Computed values

formula, space group, functional, result
C46H44N6O2, P-1, SevenNet-0+D3(BJ) (machine-learned potential), unit cell volume (98 atoms) 855.8 Å³
Ca2OSe, P4/nmm, MS1, volume of the conventional unit cell 170.2 Å³; number of formula units Z 2; volume per atom 21.27 Å³
Rb6AuCuO2, P-6m2, PBEsol, volume of the unit cell (10 atoms) 333.5 Å³; volume per atom 33.35 Å³
TlVF8, Amm2, HSE06, cell volume (20 atoms) 273.0 Å³
La2LuSi2, P4/mbm, r²SCAN, unit cell volume 263.3 Å³; number of atoms in the cell 10
BeAg2VSe4, I-4, MACE-MPA-0 (machine-learned potential), volume of the unit cell (16 atoms) 378.1 Å³
PtGa, P63/mmc, OFR2, cell volume V 66.53 Å³; number of formula units Z 2
NbSSe, P-6m2, PBE+D3(BJ), unit cell volume 119.5 Å³; number of atoms in the cell 6
Ta2Ni3B2, Cmmm, r²SCAN, unit cell volume 153.7 Å³; number of formula units Z 2
Bi15Sc16AlO48, R3, r²SCANh, volume of the unit cell (hexagonal axes) 3209 Å³; number of atoms in the cell 240; volume per atom 13.37 Å³
TiPt3S6Se2, P3m1, PBE+D3(BJ), cell volume V 222.0 Å³; number of formula units Z 1
BiBO3, Cc, r²SCAN, unit cell volume 257.2 Å³; number of formula units Z 4
ordered Mo0.5W1.5N, Pmm2, PBEsol, unit-cell volume 71.26 Å³; number of atoms in the cell 6
Ta2Se5, Pmmn, PET-MAD-S 1.6+D3(BJ) (machine-learned potential), cell volume 449.3 Å³; number of formula units Z 2
PbHg3Te4, P-43m, BEEF-vdW, unit-cell volume (Z = 1) 331.9 Å³
CaV2O6, P-31m, CHGNet 0.3.0 (machine-learned potential), volume of the unit cell (Z = 1) 110.2 Å³
ZrTi2NbSi8, Amm2, PBEsol, cell volume (Z = 2) 352.1 Å³
1T-VS2, P-3m1, r²SCAN+rVV10, unit-cell volume (3 atoms) 52.80 Å³
YTaO4, P-4m2, LDA, cell volume 65.82 Å³; number of atoms in the cell 6
YInGa2O6, R3, LDA, "cell volume (hexagonal axes, Z = 3) 339.9 Å³"
Cu2CdSiSSe3, Cm, PBEsol, unit cell volume 336.6 Å³; number of atoms in the cell 16
Ca2Au3In4Si2, Cmmm, r²SCAN, unit cell volume (Z = 2) 500.7 Å³
TaNi, P4/nmm, r²SCAN, volume of the unit cell 57.02 Å³; number of formula units Z 2; volume per atom 14.25 Å³
cubic perovskite CsCaCl3, Pm-3m, r²SCAN+rVV10, unit cell volume (5 atoms) 154.5 Å³